manganese carbonate [P2/c] | r2SCAN+U | largest spin moment within a sphere 4.28 μB; vs measured: MnCO3 (calcite, R-3c): ordered moment = 5 μB (for Mn)
GeTe [R-3m], sheet, 4 layers | rVV10 | cleavage energy 0.4 J/m²
Pt₃Ag₇ [Amm2] | DFT (r2SCAN) | colour CIELAB (L*) 82 | colour CIELAB (a*) 0.00 | colour CIELAB (b*) 4 | colour CIELAB (C*) 4
SrSnAs [P4/nmm] | r2SCAN+rVV10 | field gradient Vzz (As) 18.1 ×10²¹ V/m² | field gradient's asymmetry (As) 0.00 | quadrupole coupling size (As) 136 MHz | highest NQR line (As) 68.0 MHz
CsSm(CO₃)₂ [C2/c] | DFT (r2SCAN) | volume 15 Å³ per atom
LaPdAgSi2 [I-4m2] | DFT (r2SCAN) (remark: metallic, and in good metals electrons carry most of the heat) | bulk over shear modulus 1.98 | longitudinal sound speed 5.16 km/s | transverse sound speed 2.84 km/s | mean sound speed 3.16 km/s | Debye temperature 353 K | minimum lattice thermal conductivity 0.85 W/(m K)
Ba8Sc3Sb5O24 [Pm-3m] | hybrid DFT (HSE06) | calculated band gap 2.9 eV
Ba₂GdInS₅ [Cmc2₁] | r2SCAN+rVV10 | mean Bader basin volume (Ba) 26.0 Å³ | mean Bader basin volume (Gd) 16.9 Å³ | mean Bader basin volume (In) 18.0 Å³ | mean Bader basin volume (S) 30.7 Å³
CuRhPt₄Al₆ [I4/mmm] | PET-OMat-S (machine-learned potential) | lowest optical phonon at the zone centre (negative if imaginary) 41.69 cm⁻¹
TiV₂O₄ [Cmmm], temperature: 300 | Boltzmann equation in r2SCAN+U (remark: without scattering by spins) | mean lattice thermal conductivity in r2SCAN+U at 300 K 12.47 W/(m K) | lattice thermal conductivity in its worst direction at 300 K by the Boltzmann equation in r2SCAN+U 8.21 W/(m K) | ratio of the best direction's lattice thermal conductivity to the worst's at 300 K by the Boltzmann equation in r2SCAN+U 2.38
diaspore (AlO(OH)) [Pnma] | DFT (PBE) | elastic constant C33 241 GPa | elastic constant C44 90.3 GPa | elastic constant C66 118 GPa
SnV4S8 [F-43m] | r2SCAN+U and PBEsol+U | elastic constant (C46) -0.2 GPa
NbMoW₄CN₅ [Pm] | MACE-MPA-0 (machine-learned potential) | volume 10 Å³ per atom
Zn₂Mn(PO₄)₂ [P2₁/c] | r2SCAN+U | energy above hull 0.0 meV/atom | density 3.79 g/cm³
antipolar orthorhombic zirconia | DFT (r2SCAN) | static dielectric constant 21; vs measured: ZrO2 (phase not stated): static permittivity = 25
zirconium monosilicide on silicon(110), with interfacial P | r2SCAN with HSE06 band edges (remark: this method failed its lab check) | electron barrier 0.32 eV | hole barrier 0.80 eV
CuBi [Pmma] | r2SCAN+rVV10 | shear modulus 14.7 GPa | Young's modulus 40.0 GPa | Poisson ratio 0.36 | density 10.4 g/cm³ | hydrostatic bulk modulus 41.6 GPa | universal anisotropy index 11
HfMnGe [I4/mmm] | DFT (r2SCAN) | states at the Fermi level per eV per atom of its element (Hf 5d) 0.66 | states at the Fermi level per eV per atom of its element (Mn 3d) 0.90 | states at the Fermi level per eV per atom of its element (Ge 4s) 0.017 | states at the Fermi level per eV per atom of its element (Ge 4p) 0.17
Lu₂ReB₆ [Pbam] | DFT (r2SCAN) | mean Bader basin volume (Lu) 12.0 Å³ | mean Bader basin volume (Re) 15.0 Å³ | mean Bader basin volume (B) 8.9 Å³
Ti₂Nb₂VN₅ [P3m1] | DFT (PBEsol) | lowest optical phonon at the zone centre (negative if imaginary) 102.9 cm⁻¹ | resistivity from phonons at 300 K (in the basal plane) 25.53 μΩ cm | resistivity from phonons at 300 K (along c) 206.3 μΩ cm | electron-phonon coupling constant λ 0.317 | electrons' mean free path at 300 K 5.358 nm
BPSe₄ [I222] | r2SCAN+rVV10 (remark: elastically unstable) | density 3.95 g/cm³
Pt5AlP [P4/mmm] | DFT (r2SCAN) | volume 15 Å³ per atom
GdCu [Pm-3m], (110) surface, ending in GdCu over GdCu | DFT (r2SCAN) | outer atoms move out from slab middle (Gd) 0.08 Å | outer atoms move out from slab middle (Cu) -0.31 Å
MgHg3S4 [P-43m] | hybrid DFT (HSE06) | calculated band gap 1.4 eV